Calculated properties

[DFT-r2SCAN] CdBe2O3 (space group P42/mnm): mass density = 5.18 g/cm³, decomposition energy ΔEd (compound minus competing phases) = 108 meV per atom, cohesive energy per atom = 5.16 eV/atom
[DFT-r2SCAN] Ba6AgZn2 (space group Immm): atomic volume = 43.9 Å3/atom
[DFT-HSE06] PbMg7S6Se2 (space group P3m1), in the CdMg7S6Se2 lattice: theoretical minimum direct band gap = 2.669 eV, hole eff. mass (directional harmonic avg.) = 3.361 m_e
[r2SCAN+rVV10] PdCoO2(0001) [R-3m]/RbLaO2(0001) [R-3m] junction (remark: this method failed a lab check: work of separation): separation work = 1.14 J m⁻²
[DFT-r2SCAN] CaAuGaAl (space group Cmc21): reflectivity at 450 nm = 58 %, reflectivity at 550 nm = 54 %, reflectivity at 633 nm = 56 %, reflectivity at 650 nm = 55 %
[DFT-r2SCAN] Li4SrCu3F12 (space group Im-3): theoretical band gap = 2.38 eV
[DFT-r2SCAN] Ba2AgGa3Al4 (space group P-4m2): number of 4p electrons per gallium atom in filled states = 2.6, centre of gravity of the occupied Ga 4p states with respect to the Fermi energy = -2.72 eV, number of 3p electrons per aluminum atom in filled states = 2.2, centre of gravity of the occupied Al 3p states with respect to the Fermi energy = -2.98 eV
[r2SCAN+rVV10] Te0.67Si0.33 glass (remark: a learned potential made the glass; its conductivities tend to be high): Cahill minimum lattice thermal conductivity at room temperature = 0.23 W/(m·K), Cahill-Pohl minimum thermal conductivity at high temperature = 0.24 W/(m·K), longitudinal wave velocity = 2.22 km s⁻¹, transverse elastic wave velocity = 1.21 km s⁻¹
[r2SCAN shifted to the HSE06 gap] La3AmO7 (space group Cmcm): theoretical blueshift of the absorption onset from the bandgap = 0.24 eV, photon energy at which the direct absorption coefficient reaches 10 μm⁻¹ = 4.07 eV, coefficient of direct absorption for 589 nm light = 0.00 per μm, maximum theoretical PV efficiency for a 0.5-micrometer-thick absorber (direct absorption only) = 7.4 %
[r2SCAN+rVV10] Cs2NaAlAs2 (space group Ibam): formation enthalpy = -0.75 eV/atom
[DFT-r2SCAN] Sc2Pt5Zn (100) surface (space group Pbam), thickness t = 5.6 Å: E_vac − EF = 3.88 eV
[r2SCAN+rVV10] ordered Mg0.5Zn0.5Te (space group Pmn21): G-modulus = 17.7 GPa, Young's modulus E = 47.0 GPa, negative ratio of transverse to axial strain = 0.32, mass density = 4.67 g/cm³, B = 44.6 GPa, A^U = 0.83
[MACE-MPA-0 (machine-learned potential)] YZnAsO (space group R-3m), neutral O interstitial, 32-atom cell, from the pure elements: defect formation enthalpy ΔHf = -2.50 eV
[DFT-r2SCAN] CaAuZn3 (110) surface (space group Cmcm), thickness t = 15.3 Å: N(E) within ~0.2 eV of EF = 0.436 states/eV per atom
[DFT-r2SCAN] V8N (space group P42/mnm), (110) surface, ending in half a plane of V over V4N2: E_vac − EF = 3.87 eV
[DFT-r2SCAN] MgCuIn (space group P-62m): electric field gradient (EFG) Vzz at magnesium nuclei = -0.28 ×10²¹ V/m², η of the EFG at Mg = 0.64, magnitude of e²qQ/h at the Mg site = 1.34 MHz, highest Mg NQR frequency = 0.376 MHz, electric field gradient (EFG) Vzz at indium nuclei = 9.00 ×10²¹ V/m², η of the EFG at In = 0.14
[DFT-r2SCAN] BaPbGeO4 (space group P212121): density of states effective mass for electrons = 5.4 m_e, effective density of states in the conduction band at room temperature = 3.1e+20 cm⁻³, energy distance from the lowest conduction band to the next = 0.00 eV, mh = 2.7 m_e, effective hole mass for density of states calculations = 5.8 m_e, valence-band effective DOS at room temperature = 3.5e+20 cm⁻³
[DFT-r2SCAN] Ca2Ta2O6F (space group Fd-3m): L* value = 41, CIE a* = 0.00, CIELAB b* (+ yellow, − blue) = -5, CIELAB chroma = 5
[r2SCAN shifted to the HSE06 gap] HfP2S6 (space group P42/m): photon energy at which the direct absorption coefficient reaches 1 μm⁻¹ = 3.09 eV, theoretical blueshift of the absorption onset from the bandgap = 0.37 eV, photon energy at which the direct absorption coefficient reaches 10 μm⁻¹ = 3.27 eV, coefficient of direct absorption for 589 nm light = 0.00 per μm, maximum theoretical PV efficiency for a 0.5-micrometer-thick absorber (direct absorption only) = 3.1 %
[r2SCAN+rVV10] HgAl2Te4 (space group I-4): rms atomic displacement of mercury per Cartesian direction at 298 K = 0.150 Å, rms atomic displacement of aluminum per Cartesian direction at 298 K = 0.117 Å, rms atomic displacement of tellurium per Cartesian direction at 298 K = 0.117 Å
[r2SCAN+rVV10] Cu2CdGeTe4 (space group I-42m), at 300 K: lattice thermal conductivity = 4.9 W/(m·K), isotopically pure κph = 5.0 W/(m·K), phonon thermal conductivity for a grain size of 100 nm = 2.5 W/(m·K), phononic thermal diffusivity = 3.4 mm²/s, constant-volume heat capacity = 1.42 MJ/(m³ K), mode-heat-capacity-weighted average anharmonic linewidth as a percentage of frequency = 1.7
[DFT-r2SCAN] In6GaSn2 (space group C2/m): unscreened Drude plasma frequency ħω_p = 7.49 eV, minimum Drude plasma frequency over polarization directions = 7.17 eV, energy of the lowest-lying plasmon = 11.76 eV, localised surface plasmon Q factor (−ε1/ε2) for 633 nm light = 1.9, solar absorptance αs (opaque) = 13 %, VLT (10 nm film) = 12 %
[r2SCAN+rVV10] CaAg2F6 (space group P-1): cv at 298 K = 0.537 kJ/(kg K)
[DFT-r2SCAN] La6BiO12 (space group R-3): average partial charge on lanthanum by Bader partitioning = 2.15 e, average partial charge on bismuth by Bader partitioning = 2.56 e, average partial charge on oxygen by Bader partitioning = -1.29 e